1T-palladium ditelluride
functional: DFT (PBEsol)
cell volume (3 atoms): 71.69 Å³